Simulation summary

Al2Se3 (aluminum selenide) in Cc by r²SCAN -> elastic constant (C44) 23.1 GPa, elastic constant (C55) 22.0 GPa, elastic constant (C66) 20.5 GPa, elastic constant (C15) -3.2 GPa, elastic constant (C25) -0.9 GPa, elastic constant (C35) -5.4 GPa
Ba4Hf3S10 (barium hafnium sulfide) in I4/mmm by r²SCAN+rVV10 -> elastic constant (C11) 153 GPa, elastic constant (C12) 33.0 GPa, elastic constant (C13) 36.3 GPa, elastic constant (C33) 136 GPa, elastic constant (C44) 28.5 GPa, elastic constant (C66) 35.5 GPa
LiBa2AlS4 (lithium barium aluminum sulfide) in P2_1/m by r²SCAN+rVV10 -> elastic constant (C46) -3.7 GPa
C20H30Cl2O2P2Pt in P-1 by r²SCAN+rVV10 -> elastic constant (C24) 2.9 GPa, elastic constant (C25) 1.6 GPa, elastic constant (C26) -2.0 GPa, elastic constant (C34) -0.5 GPa, elastic constant (C35) 1.0 GPa, elastic constant (C36) -0.6 GPa
C8H10FeO4 in P-1 by r²SCAN+rVV10 -> elastic constant (C45) -0.5 GPa, elastic constant (C46) -2.2 GPa, elastic constant (C56) 1.6 GPa
LaMoO4F in C2/m by r²SCAN -> elastic constant (C46) -0.1 GPa
ScAu intermetallic in P2_1/m by r²SCAN -> elastic constant (C11) 119 GPa, elastic constant (C12) 87.6 GPa, elastic constant (C13) 70.7 GPa, elastic constant (C22) 170 GPa, elastic constant (C23) 97.7 GPa, elastic constant (C33) 178 GPa
Sr2CuO4 (strontium copper oxide) in I4/mmm by r²SCAN -> elastic constant (C11) 226 GPa, elastic constant (C12) 63.7 GPa, elastic constant (C13) 70.1 GPa, elastic constant (C33) 231 GPa, elastic constant (C44) 57.2 GPa, elastic constant (C66) 64.6 GPa
K5TlBr6 (potassium thallium bromide) in C2/m by r²SCAN+rVV10 -> elastic constant (C44) 15.3 GPa, elastic constant (C55) 15.3 GPa, elastic constant (C66) 9.9 GPa, elastic constant (C15) -7.7 GPa, elastic constant (C25) 7.7 GPa, elastic constant (C35) 0.0 GPa
Na2Ni(C5O5)2·6H2O in P-1 by r²SCAN+U+rVV10 -> elastic constant (C45) 2.9 GPa, elastic constant (C46) 1.3 GPa, elastic constant (C56) -1.0 GPa
Ca3Ag7Zn4 intermetallic in C2/m by r²SCAN -> elastic constant (C11) 95.6 GPa, elastic constant (C12) 49.4 GPa, elastic constant (C13) 50.0 GPa, elastic constant (C22) 96.8 GPa, elastic constant (C23) 58.7 GPa, elastic constant (C33) 93.1 GPa
Tl2VF6 (thallium vanadium fluoride) in Immm by r²SCAN+U (remark: elastically unstable) -> elastic constant (C44) 6.2 GPa, elastic constant (C55) 6.0 GPa, elastic constant (C66) -5.1 GPa
Ag3AsSe4 in P-43m by r²SCAN+rVV10 -> elastic constant (C11) 61.1 GPa, elastic constant (C12) 51.3 GPa, elastic constant (C44) 14.5 GPa
PdRhTe3 (palladium rhodium telluride) in Cmc2_1 by r²SCAN -> elastic constant (C44) 37.8 GPa, elastic constant (C55) 40.6 GPa, elastic constant (C66) 30.6 GPa
GaHf5S8 (gallium hafnium sulfide) in C2/m by r²SCAN -> elastic constant (C46) 6.2 GPa
C2H8Ag2ClN5O3S2 in P-1 by r²SCAN+rVV10 -> elastic constant (C24) -3.4 GPa, elastic constant (C25) -2.3 GPa, elastic constant (C26) -0.3 GPa, elastic constant (C34) -11.5 GPa, elastic constant (C35) -0.1 GPa, elastic constant (C36) 0.7 GPa
Ca4Al2N (calcium aluminum nitride) in I4_1/amd by r²SCAN -> elastic constant (C11) 102 GPa, elastic constant (C12) 27.0 GPa, elastic constant (C13) 28.7 GPa, elastic constant (C33) 76.0 GPa, elastic constant (C44) 41.9 GPa, elastic constant (C66) 45.0 GPa
Ca2CuSn6 intermetallic in Amm2 by r²SCAN -> elastic constant (C44) 25.7 GPa, elastic constant (C55) 22.2 GPa, elastic constant (C66) 38.5 GPa
Ba2Ag5Al5 intermetallic in Amm2 by r²SCAN -> elastic constant (C11) 118 GPa, elastic constant (C12) 33.0 GPa, elastic constant (C13) 44.3 GPa, elastic constant (C22) 100 GPa, elastic constant (C23) 45.0 GPa, elastic constant (C33) 96.1 GPa
BiSn3Se6 (bismuth tin selenide) in P2_1/m by r²SCAN+rVV10 -> elastic constant (C44) 14.4 GPa, elastic constant (C55) 17.7 GPa, elastic constant (C66) 26.2 GPa, elastic constant (C15) 4.2 GPa, elastic constant (C25) 6.3 GPa, elastic constant (C35) -0.4 GPa
Li2Fe3(P2O7)2 in P2_1/c by r²SCAN+U -> elastic constant (C44) 53.2 GPa, elastic constant (C55) 37.6 GPa, elastic constant (C66) 48.9 GPa, elastic constant (C15) -5.5 GPa, elastic constant (C25) -6.9 GPa, elastic constant (C35) 23.3 GPa
Cu5Au intermetallic in Cmmm by r²SCAN -> elastic constant (C11) 199 GPa, elastic constant (C12) 141 GPa, elastic constant (C13) 145 GPa, elastic constant (C22) 196 GPa, elastic constant (C23) 142 GPa, elastic constant (C33) 200 GPa
PbO2 (lead oxide) in I4/m by r²SCAN -> elastic constant (C11) 70.9 GPa, elastic constant (C12) 67.0 GPa, elastic constant (C13) 60.5 GPa, elastic constant (C33) 200 GPa, elastic constant (C44) 31.9 GPa, elastic constant (C66) 15.4 GPa
CaAgScS3 (calcium silver scandium sulfide) in P2_1/m by r²SCAN -> elastic constant (C11) 96.8 GPa, elastic constant (C12) 31.5 GPa, elastic constant (C13) 47.7 GPa, elastic constant (C22) 134 GPa, elastic constant (C23) 45.6 GPa, elastic constant (C33) 80.9 GPa